Benchmark for hexagonal WC (P-6m2)

### Lattice thermal conductivity at 300 K
| source | value | notes |
|---|---|---|
| measured | 1.21 W/(cm K), or 121 W/(m K) | thermal conductivity, simple hexagonal |
| measured | 120 W/(m K) | thermal conductivity, 293 K |
| measured | 126 W/(m K) | thermal conductivity |
| DFT (r2SCAN) | 420 W/(m K) | calculated |

### C13
| source | value | notes |
|---|---|---|
| measured | 267 GPa | single crystal |
| HSEsol | 187 GPa | calculated |
| r²SCAN0 | 178 GPa | calculated |
| optB88-vdW | 171 GPa | calculated |
| PBE0 | 176 GPa | calculated |
| DFT-PBE | 168.1 GPa | calculated |
| DFT (LDA) | 199.1 GPa | calculated |
| CHGNet 0.3.0 (machine-learned potential) | 159.3 GPa | calculated |
| DFT-PBEsol | 189.4 GPa | calculated |
| hybrid DFT (HSE06) | 176.9 GPa | calculated |
| optB86b-vdW | 179 GPa | calculated |
| DFT (r2SCAN) | 175 GPa | calculated |
| SCAN | 189 GPa | calculated |
| rVV10 | 161 GPa | calculated |
| r²SCAN+D4 | 177 GPa | calculated |

### Young's modulus
| source | value | notes |
|---|---|---|
| measured | 669 GPa | 297 K |
| measured | 703 GPa | 298 K |
| hybrid DFT (HSE06) | 767 GPa | calculated |
| vdW-DF2 | 589 GPa | calculated |
| AM05 | 724 GPa | calculated |
| RPBE | 661 GPa | calculated |
| DFT (LDA) | 735 GPa | calculated |
| r²SCANh | 748 GPa | calculated |
| DFT-PBEsol | 715 GPa | calculated |
| r²SCAN+rVV10 | 726 GPa | calculated |
| rVV10 | 652 GPa | calculated |
| optB86b-vdW | 692 GPa | calculated |
| PBE0 | 780 GPa | calculated |
| vdW-DF3-opt2 | 694 GPa | calculated |
| MACE-MPA-0 (machine-learned potential) | 655.1 GPa | calculated |
| DFT-PBE | 679 GPa | calculated |

### Heat capacity at 300 K
| source | value | notes |
|---|---|---|
| measured | 36 J/(mol K) | heat capacity, 298 K |
| measured | 8.45 cal/(mol K) | heat capacity, 298 K |
| measured | 36.09 J/(mol K) | heat capacity, 298 K |
| PET-OMAD-S (machine-learned potential) | 35.24 J/(K mol WC) | calculated |
| DFT-PBEsol | 35.16 J/(K mol WC) | calculated |
| DFT (r2SCAN) | 35.4 J/(K mol WC) | calculated |

### Resistivity at 300 K
| source | value | notes |
|---|---|---|
| measured | 19.2 μΩ cm | WC type |
| measured | 20 μΩ cm | δ-WC, hexagonal |
| measured | 19 μΩ cm | - |
| DFT (r2SCAN) | 12.83 μΩ cm | calculated |
| the Boltzmann equation for a metal (on r²SCAN's electron-phonon coupling, with PBEsol's spin-orbit correction) | 15.07 μΩ cm | calculated |
| PBEsol+SOC | 13 μΩ cm | calculated |
| DFT-PBEsol | 11.14 μΩ cm | calculated |

### Band gap
| source | value | notes |
|---|---|---|
| measured | 0 eV | a metal, no gap |
| DFT-PBEsol | 0.00 eV | calculated |
| r²SCAN+rVV10 | 0.00 eV | calculated |
| SOGGA | 0.00 eV | calculated |
| DFT-PBE | 0.00 eV | calculated |
| PW91 | 0.00 eV | calculated |
| hybrid DFT (HSE06) | 0.00 eV | calculated |
| MS2 | 0.00 eV | calculated |
| GW (G0W0@PBEsol) | 0.00 eV | calculated |
| AM05 | 0.00 eV | calculated |
| HSE12s | 0.00 eV | calculated |
| SCAN | 0.00 eV | calculated |
| DFT (r2SCAN) | 0.00 eV | calculated |
| OFR2 | 0.00 eV | calculated |
| DFT (LDA) | 0.00 eV | calculated |